Compound, Space group, Theory, Remark, Result
double perovskite CaMnTi2O6, No. 105, r2SCAN+U, -, total spin moment 0.00 μB per formula unit
Ag2ZnF6, No. 14, r2SCAN meta-GGA, -, net moment per formula unit 0.00 μB
LiGaH4, I-4, r2SCAN+rVV10, -, total magnetic moment 0.00 μB per formula unit
Sr3RhZn2, No. 62, r2SCAN+rVV10, -, total spin moment 0.00 μB/formula unit
LaSiSb, No. 63, r2SCAN+rVV10, -, magnetic moment per formula unit 0.00 μB
KAuTe, Pmma, r2SCAN meta-GGA, -, magnetic moment 0.00 μB/formula unit
spinel MnCr2S4, Fd-3m, LAK, -, net moment 6.00 μB/formula unit
Hf4TiN4, No. 87, r2SCAN meta-GGA, -, net moment per formula unit 0.35 μB
UWC2, No. 62, r2SCAN+rVV10, -, total spin moment 0.00 μB/formula unit
FeRhPtAl, No. 47, LAK, another spin order may be lower, magnetic moment 4.04 μB per formula unit
tetragonal Na3SbS4, P-421c, r2SCAN+rVV10, -, total magnetic moment 0.00 μB per formula unit
CsTlGe2Br6, R3m, HSEsol, -, total spin moment 0.00 μB per formula unit
RaSrEuBiO6, No. 2, r2SCAN meta-GGA, -, magnetic moment 6.0 μB per formula unit
Ba2Rh, Fm-3m, DFT (PBE), -, net magnetic moment 0.00 μB/formula unit
RbFeInF6, C2, r2SCAN+U, -, magnetic moment 4.00 μB/formula unit
MgHgTe2, No. 160, HSE06+D3, -, magnetic moment 0.00 μB per formula unit
BaMg5, No. 191, r2SCAN meta-GGA, -, total spin moment 0.00 μB per formula unit
ZrNb4, C2/m, r2SCAN meta-GGA, -, magnetic moment 0.00 μB/formula unit
SrB2, No. 191, r2SCAN meta-GGA, -, total magnetic moment 0.00 μB per formula unit
Cr2Ni5Ir, No. 55, r2SCAN meta-GGA, -, net magnetic moment 3.43 μB/formula unit
ReB3, No. 166, r2SCAN meta-GGA, -, total magnetic moment 0.00 μB per formula unit
Nb2PS, No. 187, r2SCAN meta-GGA, -, net magnetic moment 0.00 μB per formula unit
Ag2MnF6, No. 164, r2SCAN meta-GGA, -, total magnetic moment 0.00 μB per formula unit
Sr2GaO2(BO3), No. 5, r2SCAN+U, -, total magnetic moment per formula unit 0.00 μB